DFT results

With r²SCAN, we obtain for rhombohedral PrCo₁₂B₆ (praseodymium cobalt boride) (R3̄m) a G-modulus of 122 GPa and a Young's modulus of 307 GPa.
Calculations on orthorhombic La₃NbO₇ (lanthanum niobium oxide) (Cmcm) with r²SCAN shifted to the HSE06 gap yield a photon energy at which the direct absorption coefficient reaches 1 μm⁻¹ of 4.64 eV, a calculated absorption onset energy minus bandgap of 0.29 eV, a photon energy at which the direct absorption coefficient reaches 10 μm⁻¹ of 4.80 eV, an α_dir(589 nm) of 0.00 per μm and an ideal solar conversion efficiency of a 0.5 micron thick PV cell without phonon-assisted absorption of 0.0 %.
Calculations on a F_Te center in cubic ordered Cd₀.₂₅Zn₀.₇₅Te (P4̄3m) with r²SCAN+rVV10 with HSE06 band edges yield a transition level (−/+) above Ev of 1.11 eV and a transition level (−/+) below Ec of 0.93 eV.
With HSE, we obtain for the C_O-Ge_In complex in bixbyite In₂O₃ (Ia3̄) (remark: shallow levels aren't counted) a lowest stable q of 3 e.